[DFT-PBEsol] Mg3MoN3 (Cmcm, no. 63) (remark: without LO-TO splitting): highest-frequency Γ mode without LO–TO splitting = 784 cm⁻¹
[DFT-PBEsol] Nb2SiC (P63/mmc, no. 194) (remark: without LO-TO splitting): highest-frequency Γ mode without LO–TO splitting = 620 cm⁻¹
[hybrid DFT (HSE06)] Ga2AlN2As (P3m1, no. 156), with the lattice vectors of Ga2AlN2P (remark: without LO-TO splitting): highest-frequency Γ mode without LO–TO splitting = 682 cm⁻¹
[HISS] ZrMgSi (P-6m2, no. 187) (remark: without LO-TO splitting): highest-frequency Γ mode without LO–TO splitting = 467 cm⁻¹
[PET-OMat-S (machine-learned potential)] Ca2IrCuC (P4/mmm, no. 123) (remark: without LO-TO splitting): highest-frequency Γ mode without LO–TO splitting = 815 cm⁻¹
[DFT-PBEsol] LaZnGa2Al4 (P4/mmm, no. 123) (remark: without LO-TO splitting): highest-frequency Γ mode without LO–TO splitting = 342 cm⁻¹
[DFT (r2SCAN)] La2BiO2 (I4/mmm) (remark: without LO-TO splitting): highest-frequency Γ mode without LO–TO splitting = 431 cm⁻¹
[DFT (r2SCAN)] SrCd4Mg (P4/mmm, no. 123) (remark: without LO-TO splitting): highest-frequency Γ mode without LO–TO splitting = 199 cm⁻¹